Computed values

According to HSE06 + spin-orbit coupling, Al0.625Ga0.375N/In0.0625Al0.375Ga0.5625N on GaN(0001) (remark: this method failed a lab check: barrier for holes) has a hole barrier from the first layer into the second of -0.158 eV.
According to r2SCAN, BiSn$_{2}$Au$_{4}$Sb [I4/mmm] has an interband ε2 (0.5 eV) of 64, an interband ε2 (0.75 eV) of 43, an interband ε2 (1 eV) of 33, an interband ε2 (1.25 eV) of 28, an interband ε2 (1.5 eV) of 25 and an interband ε2 (2 eV) of 24.
According to r2SCAN+rVV10, ordered MgTe$_{0.25}$Se$_{0.5}$S$_{0.25}$ [P$\bar{4}$m2] has a hole mass (in the ab plane) of 0.49 m_e.
According to r2SCAN+rVV10, AgIn2AsTe2(1 0 0) [I-4m2] (outermost layer AgIn2AsTe2, subsurface AgIn2AsTe2) has a surface energy of 0.5 J/m2.
According to r2SCAN, Hf$_{5}$O$_{2}$N$_{5}$ [C2/m] has a reflectance (450 nm) of 22 %, a reflectance (550 nm) of 20 %, a reflectance (633 nm) of 20 % and a reflectance (650 nm) of 20 %.
At the r2SCAN level, an α-molybdenum digermanide(102) slab (outermost layer Ge, subsurface Ge and Ge) shows a surface energy of 1.6 J/m2.
According to DD-RSH-CAM, Ti$_{\mathrm{Pb}}$ in Ti$_{3}$PbO$_{7}$ [P2$_{1}$/m] (remark: further charges may be stable) has a transition level above valence band (+2/+1) of 2.36 eV.
According to r2SCAN+rVV10, C7H7KO6S [P-1] has a bulk modulus of 19 GPa.